Calculated properties

Task: estimate the PBEsol+DMFT result for V2S5 (P21/m) (+0.5% uniaxial strain along [010]).
Answer: largest lasting moment of a d shell in the paramagnet 0.069 μB, largest instantaneous moment of a d shell 1.754 μB and mass enhancement of the quasiparticles 1.164

Q: What does r2SCAN+rVV10 give for RbCsSiO2S (C2/m, #12)?
A: The mean electron mass is 0.40 m_e.

Task: estimate the r2SCAN meta-GGA result for LaYbOs2Si2 (P4mm).
Answer: interband ε2 (0.5 eV) 55, interband ε2 (0.75 eV) 20, interband ε2 (1 eV) 20, interband ε2 (1.25 eV) 21, interband ε2 (1.5 eV) 18 and interband ε2 (2 eV) 14

Task: estimate the r2SCAN+D3(BJ)-ATM result for a Pt atom occupying a Pd lattice site (Pt_Pd) (next to 4 Cu, 4 Mg and 6 Pd) in CuPd5Mg4 (P4/mmm, #123) (1 of 20 replaced).
Answer: density of states within about 0.4 eV of the Fermi level 0.286 states/eV per atom